DFT results

At the r2SCAN level, Zr3TiTe4 (space group No. 31) shows a DOS(E_F) of 0.30 per eV per atom.